1. monoclinic Li3(NH)(NH2) (Pm): r2SCAN electron density of states mass 0.50 m_e, effective density of conduction states at 300 K 8.9e+18 per cm³, distance to the next conduction band 2.12 eV, hole mass 2.0 m_e, hole density of states mass 5.0 m_e, effective density of valence states at 300 K 2.8e+20 per cm³
2. tetragonal Cs2OsBrCl5 (I4mm): r²SCAN+rVV10 electron density of states mass 5.6 m_e, effective density of conduction states at 300 K 3.4e+20 per cm³, distance to the next conduction band of its spin 0.01 eV, hole mass 4.3 m_e, hole density of states mass 4.1 m_e, effective density of valence states at 300 K 2e+20 per cm³
3. monoclinic K2Ca2PoO6 (C2/m): r2SCAN electron density of states mass 0.85 m_e, effective density of conduction states at 300 K 2e+19 per cm³, distance to the next conduction band 3.83 eV, hole mass 4.6 m_e, hole density of states mass 5.6 m_e, effective density of valence states at 300 K 3.3e+20 per cm³
4. trigonal Cs2AgCrCl6 (P-3m1): r²SCAN+U+rVV10 electron density of states mass 7.9 m_e, effective density of conduction states at 300 K 5.6e+20 per cm³, distance to the next conduction band of its spin 0.04 eV, hole mass 14 m_e, hole density of states mass 17 m_e, effective density of valence states at 300 K 1.8e+21 per cm³
5. rhombohedral Ba8RhAs3Br4 (R-3m): r²SCAN+rVV10 electron density of states mass 2.1 m_e, effective density of conduction states at 300 K 7.6e+19 per cm³, distance to the next conduction band 0.00 eV, hole mass 4.9 m_e, hole density of states mass 11 m_e, effective density of valence states at 300 K 9.2e+20 per cm³
6. rhombohedral SbSiTe3 (R-3): r²SCAN+rVV10 electron density of states mass 0.17 m_e, effective density of conduction states at 300 K 1.8e+18 per cm³, distance to the next conduction band 0.46 eV, hole mass 0.58 m_e, hole density of states mass 1.5 m_e, effective density of valence states at 300 K 4.5e+19 per cm³
7. LiScPaSe4 (Imma): r²SCAN+rVV10 electron density of states mass 1.2 m_e, effective density of conduction states at 300 K 3.5e+19 per cm³, distance to the next conduction band of its spin 0.00 eV, hole density of states mass 23 m_e, effective density of valence states at 300 K 2.7e+21 per cm³, distance to the next valence band of its spin 0.00 eV
8. triclinic Bi2FeGaO6 (P1): r²SCAN+U electron density of states mass 0.50 m_e, effective density of conduction states at 300 K 8.8e+18 per cm³, distance to the next conduction band of its spin 0.27 eV, hole mass 1.5 m_e, hole density of states mass 2.0 m_e, effective density of valence states at 300 K 7.2e+19 per cm³
9. orthorhombic K2IrCl5·H2O (Pnma): r2SCAN electron density of states mass 0.95 m_e, effective density of conduction states at 300 K 2.3e+19 per cm³, distance to the next conduction band 0.13 eV, hole mass 6.1 m_e, hole density of states mass 11 m_e, effective density of valence states at 300 K 9.2e+20 per cm³
10. orthorhombic MgCrO4 (Cmcm): r2SCAN electron density of states mass 3.4 m_e, effective density of conduction states at 300 K 1.6e+20 per cm³, distance to the next conduction band 0.17 eV, hole mass 2.3 m_e, hole density of states mass 2.8 m_e, effective density of valence states at 300 K 1.2e+20 per cm³
11. triclinic C14H12N2O5 (P-1): r²SCAN+rVV10 electron density of states mass 11 m_e, effective density of conduction states at 300 K 9.7e+20 per cm³, distance to the next conduction band 0.02 eV, hole mass 14 m_e, hole density of states mass 7.4 m_e, effective density of valence states at 300 K 5e+20 per cm³
12. rhombohedral Rb3Sc3TiS8 (R-3m): r²SCAN+rVV10 electron density of states mass 1.4 m_e, effective density of conduction states at 300 K 4.3e+19 per cm³, distance to the next conduction band 0.06 eV, hole mass 0.68 m_e, hole density of states mass 1.8 m_e, effective density of valence states at 300 K 6.2e+19 per cm³